First-principles data

In3AlLa2Te6 (Cm, No. 8) | LDA | enthalpy of formation -0.7 eV atom⁻¹